{"compound": "B2 LiCl", "method": "SevenNet-l3i5 (machine-learned potential)", "unit-cell volume [Å³]": 35.05, "number of atoms in the cell": 2}
{"compound": "Ca(PF6)2", "space_group": "P-4m2", "method": "r2SCAN+rVV10", "unit-cell volume (15 atoms) [Å³]": 190.3, "volume per atom [Å³]": 12.69}